Within r²SCAN+rVV10, NbNi2TeSe (Pnma) is found to have an electrons per atom (filled shells, Ni 3d) of 8.8, a band centre from the Fermi level (filled shells, Ni 3d) of -2.29 eV, an electrons per atom (filled shells, Nb 4d) of 4.3, a band centre from the Fermi level (filled shells, Nb 4d) of -3.01 eV, an electrons per atom (filled shells, Te 5s) of 1.8 and a band centre from the Fermi level (filled shells, Te 5s) of -11.91 eV.